- CaNiBi2 (P4/nmm): r2SCAN+rVV10 electronic DOS at the Fermi energy 0.58 per eV per atom
- ReTe2 (P-6m2), on the lattice of WTe2: rev-vdW-DF2 (remark: doubtful) net spin moment 0.23 Bohr magnetons per atom
- AgMn2InTe4 (I-42m), +1.5% biaxial strain in the (001) plane, other dimensions held: DFT (PBEsol) (remark: without LO-TO splitting) highest Γ-point phonon frequency 191 cm^-1
- Mg2ZnBi2 (Ibam): r2SCAN+rVV10 plasma frequency 2.30 eV, root-mean-square Fermi velocity 5.72 ×10⁵ m/s, figure of merit ρ_0λ 57.0 ×10⁻¹⁶ Ω m², lowest plasma frequency ω_p 1.92 eV, largest principal value of ω_p 2.68 eV, ρλ along the most favorable axis 42.8 ×10⁻¹⁶ Ω m²